Simulation summary

WInO<sub>4</sub> [C2/m] by r²SCAN -> unit cell volume 286.6 Å³, number of atoms in the cell 24
Mg<sub>2</sub>ZnS<sub>2</sub>Se [Cmc2<sub>1</sub>] by HSE -> volume of the unit cell 549.6 Å³, number of formula units Z 4, volume per atom 22.90 Å³